First-principles data

hexagonal Nb₄AuSiC₂ in P6̄m2, hexagonal | r²SCAN | L*: 76 | a* value: 1 | color parameter b*: 2 | C* value in CIELAB color space: 2
trigonal Cs₂PbAs₂S₆ in P3̄m1, trigonal | r2SCAN+rVV10 | L*: 50 | a* value: 6 | color parameter b*: 1 | C* value in CIELAB color space: 6
orthorhombic La₃Ni in Pnma, orthorhombic | r²SCAN | L*: 84 | a* value: -1 | color parameter b*: 3 | C* value in CIELAB color space: 3
Zr7Te in Fm-3m | r²SCAN | L*: 79 | a* value: 1 | color parameter b*: -2 | C* value in CIELAB color space: 2
tetragonal Mn₂CoB₂ in P4/mbm, tetragonal | r²SCAN | L*: 77 | a* value: 0.00 | color parameter b*: 2 | C* value in CIELAB color space: 2
orthorhombic CaAuGa in Imm2, orthorhombic | r²SCAN | L*: 81 | a* value: -2 | color parameter b*: 2 | C* value in CIELAB color space: 2
cubic bismuth iridate (Bi₂Ir₂O₇) in Fd3̄m, cubic | r²SCAN | L*: 42 | color parameter b*: -20 | C* value in CIELAB color space: 20
orthorhombic BaSrIn₄ in Imm2, orthorhombic | r²SCAN | L*: 83 | a* value: 0.00 | color parameter b*: -1 | C* value in CIELAB color space: 1
orthorhombic LaZn₂Sn₂ in Cmcm, orthorhombic | r²SCAN | L*: 83 | a* value: -3 | color parameter b*: 2 | C* value in CIELAB color space: 3
hexagonal ThBeSn in P6₃/mmc, hexagonal | r²SCAN | L*: 74 | a* value: 2 | color parameter b*: 1 | C* value in CIELAB color space: 2
Ca3LaGa2 in Pmc21 | r²SCAN | L*: 79 | a* value: 0.00 | color parameter b*: 7 | C* value in CIELAB color space: 7
monoclinic La₃AgAl₃ in C2/m, monoclinic | r²SCAN | L*: 81 | a* value: -1 | color parameter b*: 0.00 | C* value in CIELAB color space: 1
orthorhombic FeRhPt₂ in Cmmm, orthorhombic | r²SCAN | L*: 87 | a* value: 0.00 | color parameter b*: 2 | C* value in CIELAB color space: 2
Ca10Sn6F in I-42m | r²SCAN | L*: 78 | a* value: -5 | color parameter b*: 1 | C* value in CIELAB color space: 5
orthorhombic Ca₂Cu₄Ga₅ in Immm, orthorhombic | r²SCAN | L*: 81 | a* value: 1 | color parameter b*: 1 | C* value in CIELAB color space: 1
tetragonal BaNi₂SnSb in P4/nmm, tetragonal | r²SCAN | L*: 67 | a* value: 8 | color parameter b*: 9 | C* value in CIELAB color space: 13
cubic BaSrAgZn in F4̄3m, cubic | r²SCAN | L*: 70 | a* value: 7 | color parameter b*: -8 | C* value in CIELAB color space: 11
orthorhombic Ca₂Ru₂Zn in Immm, orthorhombic | r²SCAN | L*: 77 | a* value: 1 | color parameter b*: 0.00 | C* value in CIELAB color space: 1
Ru2WGa in Fm-3m | r²SCAN | L*: 79 | a* value: 0.00 | color parameter b*: -4 | C* value in CIELAB color space: 4
CaNi2P4 in I4/mmm | r²SCAN | L*: 70 | a* value: -1 | color parameter b*: 4 | C* value in CIELAB color space: 4
Hf4PtN2 in Cmcm | r²SCAN | L*: 76 | a* value: 1 | color parameter b*: 7 | C* value in CIELAB color space: 7
CrRhAl2 in Fm-3m | r²SCAN | L*: 70 | a* value: -1 | color parameter b*: 0.00 | C* value in CIELAB color space: 1
hexagonal Pd₅AgGa₃ in P6₃/mcm, hexagonal | r²SCAN | L*: 79 | a* value: 3 | color parameter b*: 6 | C* value in CIELAB color space: 7
trigonal Hf₂Mn in P3̄m1, trigonal | r²SCAN | L*: 79 | a* value: 1 | color parameter b*: 5 | C* value in CIELAB color space: 5